Computed values

NaLi2Ba3H9 (No. 164)
functional: r²SCAN
E_f: -0.57 eV per atom

KLi2ScCl6 (No. 146)
functional: HSE
theoretical direct band gap: 5.67 eV
theoretical E_gap with SO coupling: 5.65 eV

Ni3Ge (No. 139)
functional: HSE
theoretical VBM–CBM gap: 0.00 eV

AgIrTeO6 (No. 163), at 300 kelvin
functional: r²SCAN
median mean free path of heat carriers: 28 nm
median speed of heat-carrying phonons: 2.3 km s⁻¹
median phonon scattering time for heat-carrying modes: 13 ps